Calculated properties

Ca2N (R-3m, no. 166) by PBE+D3 => unit-cell volume (hexagonal axes, 9 atoms) 206.4 Å³
Ba2Au (P-3m1) by r2SCAN meta-GGA => unit-cell volume (Z = 1) 151.5 Å³
NiRuCl6 (C2) by PBE+D3(BJ) => volume of the conventional unit cell (16 atoms) 347.2 Å³
Si2BP (R3m, no. 160) by r2SCAN meta-GGA => volume of the conventional unit cell (hexagonal axes, Z = 3) 189.2 Å³, volume per atom 15.77 Å³
VSTe (P3m1, no. 156) by rVV10 => cell volume 266.6 Å³, number of atoms in the cell 12
HfSn(BO3)2 (R-3, no. 148) by HSE06 hybrid DFT => unit cell volume (hexagonal axes) 364.2 Å³, number of atoms in the cell 30
PbPd2O3 (Cmmm, no. 65) by PET-OMat-S (machine-learned potential) => unit cell volume (12 atoms) 181.6 Å³, volume per atom 15.14 Å³
LiSn4Se8 (R-3m, no. 166) by r2SCAN meta-GGA => unit cell volume (hexagonal axes, Z = 3) 1009 Å³, volume per atom 25.87 Å³
C5H6AgN3O2 (Fdd2, no. 43) by r2SCAN+rVV10 => unit cell volume 2962 Å³, number of atoms in the cell 272, volume per atom 10.89 Å³
Ba3Mn4Bi8 (P-1, no. 2) by DFT (PBE) => cell volume V 475.9 Å³, number of atoms in the cell 15, volume per atom 31.73 Å³
Sc5NiN6 (P-3m1, no. 164) by PET-OMat-S (machine-learned potential) => unit cell volume (Z = 1) 131.2 Å³
antiperovskite Mn3ZnN (Pm-3m) by r2SCAN meta-GGA => cell volume V (5 atoms) 61.30 Å³